{"compound": "Sr2GeSe2S2(110) surface", "space_group": "Ama2, No. 40", "system": "Se termination above S", "method": "r2SCAN+rVV10", "computed gap at face [eV]": 2.42}
{"compound": "In2TeS4(101) surface", "space_group": "I4/m, No. 87", "system": "S termination above In, S and Te", "method": "r2SCAN+rVV10", "computed gap at face [eV]": 1.73}
{"compound": "LuMoO4", "space_group": "C2/c", "system": "(110) surface, ending in LuO over O", "method": "r2SCAN+U", "computed gap at face [eV]": 1.20}
{"compound": "Ba2TiSe4(001) surface", "space_group": "P21/m, No. 11", "system": "Ba termination above Se", "method": "r2SCAN+rVV10", "computed gap at face [eV]": 2.03}
{"compound": "Bi4Ge3O12", "space_group": "I-43d", "system": "(100) surface, ending in half a plane of Bi over O (out of GeO4), half a plane of O, half a plane of Ge, 2 O, half a plane of O, 2 Bi, GeO3 (out of GeO4), half a plane of Bi and 2 O", "method": "DFT (r2SCAN)", "computed gap at face [eV]": 3.03}
{"compound": "Tl2MnF5·H2O", "space_group": "Cmcm", "system": "(100) surface, ending in Tl over F", "method": "r2SCAN+U+rVV10", "computed gap at face [eV]": 2.08}
{"compound": "Y2ScCrS6(10-1) surface", "space_group": "P21/c, No. 14", "system": "S termination above S and S", "method": "DFT (r2SCAN)", "computed gap at face [eV]": 1.31}
{"compound": "β-bismuth trioxide(101) surface", "system": "Bi termination above O", "method": "DFT (r2SCAN)", "computed gap at face [eV]": 1.94}
{"compound": "rutile SnO2", "space_group": "P42/mnm", "system": "(100) surface, ending in O over Sn", "method": "DFT (r2SCAN)", "computed gap at face [eV]": 1.77}
{"compound": "Sr4SeS3(101) surface", "space_group": "C2/m, No. 12", "system": "Sr4SeS3 termination above Sr4SeS3", "method": "r2SCAN+rVV10", "computed gap at face [eV]": 2.72}
{"compound": "BiMgVO5(010) surface", "space_group": "P21/c, No. 14", "system": "O termination above O", "method": "DFT (r2SCAN)", "computed gap at face [eV]": 2.91}
{"compound": "Mg2CdZn2Te5(100) surface", "space_group": "I-4m2, No. 119", "system": "Mg2CdZn2Te5 termination above Mg2CdZn2Te5", "method": "r2SCAN+rVV10", "computed gap at face [eV]": 1.91}